Calculated properties

Cu2ZnSnTe3Se (Cm), at 300 K / r2SCAN+rVV10 / frequency below which phonons contribute 50% of κ<sub>L</sub> in 100 nm grains 46 cm⁻¹ / frequency below which phonons contribute 90% of κ<sub>L</sub> in 100 nm grains 88 cm⁻¹
SbAs9Cl26 (P1) / rev-vdW-DF2 / cell volume per atom 30.3 Å³/atom
Al2BNP2 (Cm) / DD-PBE0 / calculated direct band gap 1.091 eV
Sr<sub>3</sub>MgPtO<sub>6</sub> (R-3c), Va<sub>Pt</sub> defect / r2SCAN with HSE06 band edges / emission FWHM at room temperature for electron capture in charge state -3 0.57 eV
Sr<sub>4</sub>SnI<sub>4</sub> (C2/m) / r2SCAN+rVV10 / average QTAIM charge of Sr 1.44 e / average QTAIM charge of Sn -2.38 e / average QTAIM charge of I -0.84 e
La3Pt2Ga4 (C2/m) / DFT (r2SCAN) / volume-normalized absorption cross section of a small nanosphere in water (400–700 nm) 17 μm²/μm³ / volume-normalized absorption cross section of a small nanosphere in water (700–1350 nm) 4.5 μm²/μm³
CaY<sub>2</sub>O<sub>4</sub> (Fd-3m) / DFT (r2SCAN) / net spin moment 0.00 Bohr magnetons per atom
TlPO<sub>4</sub> (Cmcm) / DFT (r2SCAN) / ratio of bulk to shear moduli (K/G) 2.05 / longitudinal elastic wave velocity (v<sub>l</sub>) 4.42 km s⁻¹ / v<sub>t</sub> 2.40 km s⁻¹ / v<sub>m</sub> 2.68 km s⁻¹ / Debye temperature T<sub>D</sub> 338 K / amorphous limit of the lattice thermal conductivity 0.92 W/mK
ZrPt2S2Te4 (P3m1) / MS0 / DOS within ~0.4 eV of E<sub>F</sub> 0.392 states/eV per atom
ordered CoGa<sub>0.25</sub>Al<sub>0.75</sub> (Pmmm) / DFT (r2SCAN) / ε<sub>2</sub> at 633 nm 20
a-Fe<sub>64</sub>Ta<sub>20</sub>Si<sub>16</sub> / DFT (r2SCAN) (remark: a learned potential made the glass; some cells are partly ordered; this method failed its lab check) / phonon thermal conductivity at room temperature 0.59 W/mK
Sr4ThN4 (C2/m) / hybrid DFT (HSE06) / calculated minimum direct band gap 0.56 eV / calculated electronic band gap E<sub>g</sub> with SOC included 0.23 eV / calculated direct gap E<sub>g</sub>,dir with spin-orbit coupling included 0.50 eV
HfAgSi (P-6m2) / PBEsol+SOC / DOS within ~0.2 eV of E<sub>F</sub> 0.504 states/eV per atom / average band velocity magnitude at E<sub>F</sub> 2.925 10⁵ m/s
alpha-ZnMoO<sub>4</sub> / DFT (r2SCAN) / G 27.5 GPa / Young's modulus 73.3 GPa / Poisson ratio 0.33 / calculated density 4.34 g cm⁻³ / modulus of hydrostatic compression 70.7 GPa / universal elastic anisotropy index 0.32; vs experiment: density 4.34 g/cm³
BaBe<sub>13</sub> (Fm-3c) / DFT (r2SCAN) / enthalpy of formation 0.04 eV/atom
Na<sub>2</sub>YTiS<sub>4</sub> (P2/m) / DFT (r2SCAN) / calculated band gap 0.09 eV
CuAuSn (I4/mmm) / DFT (r2SCAN) / interband part of Im ε(ω) at a photon energy of 0.5 eV 54 / interband part of Im ε(ω) at a photon energy of 0.75 eV 59 / interband part of Im ε(ω) at a photon energy of 1 eV 59 / interband part of Im ε(ω) at a photon energy of 1.25 eV 48 / interband part of Im ε(ω) at a photon energy of 1.5 eV 33 / interband part of Im ε(ω) at a photon energy of 2 eV 17
rock salt AgCl / PBE+D3 / elastic modulus C<sub>33</sub> 71.6 GPa / elastic modulus C<sub>44</sub> 4.6 GPa / elastic modulus C<sub>66</sub> 4.6 GPa; vs experiment: C44 6.2 GPa (295 K)
Sr2CuAu3Zn4 (P-4m2) / DFT (r2SCAN) / calculated band gap 0.00 eV
Sc4Co3Pt (Pmmm) / DFT (r2SCAN) / density of states at the Fermi energy including spin-orbit interaction 0.34 per eV per atom / cohesive energy including spin-orbit coupling 4.96 eV/atom
Al<sub>4</sub>NPSb<sub>2</sub> (Pm) / hybrid DFT (HSE06) (remark: doubtful: it includes the strain energy of another functional's geometry) / enthalpy of formation -0.40 eV/atom
Sr<sub>2</sub>YBiO<sub>6</sub> (P2<sub>1</sub>/c), temperature: 300 K / DFT (r2SCAN) / frequency below which phonons contribute 50% of κ<sub>L</sub> 52 cm⁻¹ / frequency below which phonons contribute 90% of κ<sub>L</sub> 136 cm⁻¹
Ti2Co3RhIn2 (P4/nmm) / DFT (r2SCAN) / cell volume per atom 14.4 Å³/atom
LiBa<sub>2</sub>ReN<sub>4</sub> (P2<sub>1</sub>/m), La<sub>Ba</sub> defect, on the 2e position, fractional coordinates 0.76, 0.25, 0.95 / r2SCAN with HSE06 band edges (remark: further charges may be stable) / (0/+1) defect level below the bottom of the conduction band 0.05 eV